- CaY2Zn9 intermetallic (R-3m, No. 166): r2SCAN meta-GGA reflectivity at 450 nm 47 %, reflectivity at 550 nm 47 %, reflectivity at 633 nm 67 %, reflectivity at 650 nm 68 %
- CaPdAgSn intermetallic (F-43m, No. 216): r2SCAN meta-GGA reflectivity at 450 nm 49 %, reflectivity at 550 nm 70 %, reflectivity at 633 nm 60 %, reflectivity at 650 nm 57 %
- dysprosium nickel germanide (DyNi2Ge2) (I4/mmm, No. 139): r2SCAN meta-GGA reflectivity at 450 nm 40 %, reflectivity at 550 nm 38 %, reflectivity at 633 nm 42 %, reflectivity at 650 nm 44 %
- GeP (R-3m): r2SCAN+rVV10 reflectivity at 450 nm 40 %, reflectivity at 550 nm 37 %, reflectivity at 633 nm 36 %, reflectivity at 650 nm 36 %
- MgIn15Bi4 intermetallic (P4/mmm, No. 123): r2SCAN+rVV10 reflectivity at 450 nm 80 %, reflectivity at 550 nm 81 %, reflectivity at 633 nm 82 %, reflectivity at 650 nm 82 %
- CaZn3Al4 intermetallic (P4/mmm, No. 123): r2SCAN meta-GGA reflectivity at 450 nm 63 %, reflectivity at 550 nm 62 %, reflectivity at 633 nm 52 %, reflectivity at 650 nm 50 %
- Y2Au4Zn3 intermetallic (Cmce, No. 64): r2SCAN meta-GGA reflectivity at 450 nm 58 %, reflectivity at 550 nm 63 %, reflectivity at 633 nm 67 %, reflectivity at 650 nm 67 %
- Sc5Al intermetallic (P4/mmm, No. 123): r2SCAN meta-GGA reflectivity at 450 nm 49 %, reflectivity at 550 nm 48 %, reflectivity at 633 nm 51 %, reflectivity at 650 nm 52 %
- TiNb5Mn6 intermetallic (Immm, No. 71): r2SCAN meta-GGA reflectivity at 450 nm 63 %, reflectivity at 550 nm 64 %, reflectivity at 633 nm 62 %, reflectivity at 650 nm 62 %
- Li2InSn intermetallic (Pmmn, No. 59): r2SCAN meta-GGA reflectivity at 450 nm 69 %, reflectivity at 550 nm 70 %, reflectivity at 633 nm 69 %, reflectivity at 650 nm 70 %
- thorium copper silicide (ThCuSi) (P-6m2, No. 187): r2SCAN meta-GGA reflectivity at 450 nm 51 %, reflectivity at 550 nm 49 %, reflectivity at 633 nm 50 %, reflectivity at 650 nm 50 %
- rock-salt NdSe (Fm-3m): r2SCAN+rVV10 reflectivity at 450 nm 7 %, reflectivity at 550 nm 60 %, reflectivity at 633 nm 79 %, reflectivity at 650 nm 82 %
- palladium thallium sulfide (Pd3Tl2S2) (R-3m, No. 166): r2SCAN meta-GGA reflectivity at 450 nm 39 %, reflectivity at 550 nm 36 %, reflectivity at 633 nm 46 %, reflectivity at 650 nm 47 %
- Sc5AgGa2 intermetallic (I4/mcm, No. 140): r2SCAN meta-GGA reflectivity at 450 nm 36 %, reflectivity at 550 nm 43 %, reflectivity at 633 nm 57 %, reflectivity at 650 nm 59 %
- Sr3Ga4Si2 (C2/m): r2SCAN meta-GGA reflectivity at 450 nm 42 %, reflectivity at 550 nm 45 %, reflectivity at 633 nm 41 %, reflectivity at 650 nm 40 %
- francium antimonide (Fr3Sb) (P63/mmc, No. 194): r2SCAN+rVV10 reflectivity at 450 nm 33 %, reflectivity at 550 nm 33 %, reflectivity at 633 nm 27 %, reflectivity at 650 nm 28 %
- hexagonal diamond elemental tin (P63/mmc, No. 194): r2SCAN meta-GGA reflectivity at 450 nm 59 %, reflectivity at 550 nm 50 %, reflectivity at 633 nm 47 %, reflectivity at 650 nm 46 %
- MnNi2Zn2 intermetallic (C2/m, No. 12): r2SCAN meta-GGA reflectivity at 450 nm 53 %, reflectivity at 550 nm 53 %, reflectivity at 633 nm 55 %, reflectivity at 650 nm 55 %
- L10 iron platinum (P4/mmm, No. 123): r2SCAN meta-GGA reflectivity at 450 nm 59 %, reflectivity at 550 nm 61 %, reflectivity at 633 nm 57 %, reflectivity at 650 nm 56 %
- TaPdGa intermetallic (I4mm, No. 107): r2SCAN meta-GGA reflectivity at 450 nm 48 %, reflectivity at 550 nm 52 %, reflectivity at 633 nm 49 %, reflectivity at 650 nm 48 %
- NbNiIr2 intermetallic (P4/mmm, No. 123): r2SCAN meta-GGA reflectivity at 450 nm 65 %, reflectivity at 550 nm 64 %, reflectivity at 633 nm 63 %, reflectivity at 650 nm 63 %
- Ba2PtSn2 intermetallic (C2/m, No. 12): r2SCAN meta-GGA reflectivity at 450 nm 44 %, reflectivity at 550 nm 40 %, reflectivity at 633 nm 40 %, reflectivity at 650 nm 40 %
- Y2RhPd intermetallic (P4/mmm, No. 123): r2SCAN meta-GGA reflectivity at 450 nm 40 %, reflectivity at 550 nm 41 %, reflectivity at 633 nm 55 %, reflectivity at 650 nm 58 %
- manganese zinc carbide (Mn2ZnC) (R3m, No. 160): r2SCAN meta-GGA reflectivity at 450 nm 44 %, reflectivity at 550 nm 48 %, reflectivity at 633 nm 51 %, reflectivity at 650 nm 52 %